## pyrochlore Lu2Sn2O7, neutral vacancy on the Lu sublattice (V_Lu), Lu-rich chemical potentials
DFT (r2SCAN) results
formation energy of the unrelaxed defect: 15.99 eV
change in net magnetisation: 1 μB

## oxygen interstitial defect at the interface formed by Si0.5Ge0.5 on the (110) face of silicon, at a coverage of 0.6 × 10¹⁴ atoms cm⁻²
DFT (r2SCAN) results
remark: the alloy is an ordered stand-in
E_seg (from bulk Si): -0.20 eV
E(solute at interface) − E(solute in bulk Si0.5Ge0.5): 0.02 eV
change in the band offsets of Si0.5Ge0.5 relative to Si: 0.00 eV

## HfTi2CrC4 (C2/m), (010) surface, 7.7 Å film
DFT (r2SCAN) results
surface energy γ: 3.2 J/m^2

## calcium ferrite-type MgAl2O4, interstitial O (O_i)
r2SCAN with HSE06 band edges results
remark: further charges may be stable
0–0 transition energy for hole capture starting from charge state -2: 4.06 eV
Franck–Condon shift for hole capture at charge -2: 2.14 eV
average vibrational quantum for hole capture by a center of charge -2: 64 meV
S (Huang–Rhys, lower bound) for h⁺ capture at q = -2: 33.2
classical barrier for nonradiative hole capture in charge state -2: 0.43 eV
PL band maximum ħω_max for radiative capture of a VBM hole in charge state -2: 1.92 eV

## MnRh2Pt3 (C2/c)
DFT (r2SCAN) results
per-atom electron population of the occupied Mn(3d) states: 5.5
centre of gravity of the occupied Mn 3d states with respect to the Fermi energy: -2.95 eV
per-atom electron population of the occupied Rh(4d) states: 8.2
centre of gravity of the occupied Rh 4d states with respect to the Fermi energy: -2.72 eV
per-atom electron population of the occupied Pt(5d) states: 8.9
centre of gravity of the occupied Pt 5d states with respect to the Fermi energy: -3.64 eV

## Ta2Mn (#63)
DFT (r2SCAN) results
C_abs/V of a small sphere in water (400–700 nm): 9.0 μm²/μm³
C_abs/V of a small sphere in water (700–1350 nm): 3.3 μm²/μm³

## Bi4Ge3O12 (#220)
LAK results
ΔE_f: -1.6 eV per atom

## Ta2CrMn (P4/mmm)
SevenNet-0 (machine-learned potential) results
lowest q = 0 optical phonon frequency ν_opt (minus sign if imaginary): 82.73 1/cm

## BaZn(CO3)F2 (#176)
DFT (r2SCAN) results
K_0: 70 GPa

## NbRu2Ni (#123)
SevenNet-0 (machine-learned potential) results
V/N: 14 Å³/atom

## Cd3GeSe2F6 (#12)
r2SCAN+SOC results
energy separation of the spin-split valence bands: 0.00 meV
k-linear spin-splitting coefficient of the valence band: 0.00 eV Å
conduction band spin-splitting energy: 0.00 meV
conduction-band spin-splitting constant α: 0.00 eV Å

## InNiF3 (#221)
hybrid DFT (HSE06) results
reciprocal of the direction-averaged inverse hole effective mass: 1.376 mₑ
largest local spin magnetic moment μ_spin: 1.800 μB

## ThPt2Ge2 (P4/nmm)
DFT (r2SCAN) results
plasma energy: 4.21 eV
root mean square (RMS) electron velocity on the Fermi surface: 5.97 ×10⁵ m/s
resistivity–mean free path product (ρλ): 17.5 ×10⁻¹⁶ Ω m²
smallest principal plasma frequency: 2.95 eV
ħω_p (max): 4.71 eV
ρ_0λ along the best axis: 14.0 ×10⁻¹⁶ Ω m²

## K3AuO(110) [Pm-3m]/Si(110) [Fd-3m] junction
r2SCAN+rVV10 with HSE06 band edges results
band offset VBM(K3AuO) − VBM(Si): -0.803 eV
band offset CBM(K3AuO) − CBM(Si): -0.512 eV

## Lu2Mo3O12 (#60)
DFT (r2SCAN) results
distance to the convex hull: 0.0 meV per atom
crystal binding energy relative to isolated atoms: 6.21 eV per atom
density: 4.06 g cm⁻³

## ordered Mg0.25Cd0.75Te (#38)
r2SCANh results
calculated bandgap: 2.0 eV

## CoPtPdNi5 (#123)
DFT-PBEsol results
magnetic moment: 0.7 μ_B/atom

## Cs4PtP2 (#166)
r2SCAN+rVV10 results
ΔE_f: -0.5 eV per atom

## LiPbLuSe3 (#12)
DFT (r2SCAN) results
distance between the nearest lithium and selenium atoms: 2.63 Å
distance between the nearest lutetium and selenium atoms: 2.79 Å
distance between the nearest lead and selenium atoms: 3.04 Å

## ZrNi3Ge2Si2 (#6)
MACE-MPA-0 (machine-learned potential) results
ΔE_f: -0.4 eV per atom

## Ba16LaCu7TaTe7O48 (#65)
DFT (r2SCAN) results
G-modulus: 62 GPa
modulus of elasticity: 160 GPa

## Lu2IrCo (#123)
DFT (r2SCAN) results
unit-cell parameter a: 4.696 Å
c: 3.317 Å
density: 13.65 g cm⁻³
⟨d_NN⟩: 2.875 Å
shortest center-to-vertex distance in the Co coordination polyhedron: 2.875 Å
longest Co bond length in the first coordination shell: 2.875 Å

## HfRh4In2Si (#123), (001) plane strained biaxially by -1%
PET-OMat-S (machine-learned potential) results
E_strain: 2.041 meV per atom
mean in-plane stress σ_∥ (positive = tensile): -2.086 GPa

## SrMg5Br12 (#12)
r2SCAN+rVV10 results
hole effective mass perpendicular to the ab plane: 0.54 mₑ
hole effective mass along [100]: 3.9 mₑ
hole effective mass along the b axis: 4.0 mₑ